Ta2Nb5W5 [C2/m] | DFT (r2SCAN) | interband ε2 (0.5 eV): 85 | interband ε2 (0.75 eV): 40 | interband ε2 (1 eV): 28 | interband ε2 (1.25 eV): 22 | interband ε2 (1.5 eV): 21 | interband ε2 (2 eV): 22
La2Rh [Cmcm] | DFT (r2SCAN) | interband ε2 (0.5 eV): 93 | interband ε2 (0.75 eV): 60 | interband ε2 (1 eV): 38 | interband ε2 (1.25 eV): 27 | interband ε2 (1.5 eV): 22 | interband ε2 (2 eV): 15
Sr3Al2HfO9 [P-3m1] | DFT (r2SCAN) | interband ε2 (0.5 eV): 21 | interband ε2 (0.75 eV): 4.9 | interband ε2 (1 eV): 1.2 | interband ε2 (1.25 eV): 0.52 | interband ε2 (1.5 eV): 0.52 | interband ε2 (2 eV): 0.54
TiSb3S8 [R-3m] | r2SCAN+rVV10 | interband ε2 (3 eV): 4.2 | interband ε2 (5 eV): 17
NiFeCr4S8 [F-43m] | DFT (r2SCAN) | interband ε2 (0.5 eV): 26 | interband ε2 (0.75 eV): 22 | interband ε2 (1 eV): 8.5 | interband ε2 (1.25 eV): 7.0 | interband ε2 (1.5 eV): 4.6 | interband ε2 (2 eV): 8.1
BaAl2Si2 [P-3m1] | DFT (r2SCAN) | interband ε2 (0.5 eV): 1.0 | interband ε2 (0.75 eV): 0.82 | interband ε2 (1 eV): 11 | interband ε2 (1.25 eV): 13 | interband ε2 (1.5 eV): 9.3 | interband ε2 (2 eV): 8.1
YRu2As2 [I4/mmm] | DFT (r2SCAN) | interband ε2 (3 eV): 11 | interband ε2 (5 eV): 9.0
Sc8CSe3S4 [R-3m] | DFT (r2SCAN) | interband ε2 (0.5 eV): 32 | interband ε2 (0.75 eV): 28 | interband ε2 (1 eV): 21 | interband ε2 (1.25 eV): 11 | interband ε2 (1.5 eV): 7.9 | interband ε2 (2 eV): 4.7
TaVCo2 [P4/mmm] | DFT (r2SCAN) | interband ε2 (0.5 eV): 54 | interband ε2 (0.75 eV): 33 | interband ε2 (1 eV): 23 | interband ε2 (1.25 eV): 18 | interband ε2 (1.5 eV): 19 | interband ε2 (2 eV): 21
TmPdAs [Pnma] | DFT (r2SCAN) | interband ε2 (0.5 eV): 6.8 | interband ε2 (0.75 eV): 5.1 | interband ε2 (1 eV): 12 | interband ε2 (1.25 eV): 12 | interband ε2 (1.5 eV): 12 | interband ε2 (2 eV): 18
Sr2MgNiSn6 [P-3m1] | DFT (r2SCAN) | interband ε2 (3 eV): 13 | interband ε2 (5 eV): 5.2
K2AgSnBr6 [I4/m] | r2SCAN+rVV10 | interband ε2 (3 eV): 1.4 | interband ε2 (5 eV): 3.9
LaRuGe2Si [I4mm] | DFT (r2SCAN) | interband ε2 (3 eV): 15 | interband ε2 (5 eV): 9.9
Ti2Ni4Zn3 [C2/m] | DFT (r2SCAN) | interband ε2 (0.5 eV): 54 | interband ε2 (0.75 eV): 43 | interband ε2 (1 eV): 42 | interband ε2 (1.25 eV): 33 | interband ε2 (1.5 eV): 29 | interband ε2 (2 eV): 25
ZrNiPt [Cmcm] | DFT (r2SCAN) | interband ε2 (3 eV): 18 | interband ε2 (5 eV): 9.7
Ni2ZrGe [Cmcm] | DFT (r2SCAN) | interband ε2 (3 eV): 15 | interband ε2 (5 eV): 9.3